DFT results

Calculations on tetragonal AlVO$_4$ (space group I4$_1$/a) with PBEsol yield a unit-cell volume of 235.4 Å³ and a number of formula units Z of 4.